First-principles data

compound	space group	functional	calculated E$_g$^dir − E$_g$ (TASK) [eV]
chalcopyrite-type BeSiP$_2$	-	TASK	0.00
Cd2TeS	P3m1	TASK	0.00